First-principles data

When intermetallic CaRuGa$_{4}$ [Pmma] is calculated with r2SCAN, the absorption of a small sphere in water (400 to 700 nm) is 13 μm²/μm³ and the absorption of a small sphere in water (700 to 1350 nm) is 6.4 μm²/μm³.

When Pa [I4/mmm] is calculated with r2SCAN, the absorption of a small sphere in water (400 to 700 nm) is 9.6 μm²/μm³ and the absorption of a small sphere in water (700 to 1350 nm) is 1.8 μm²/μm³.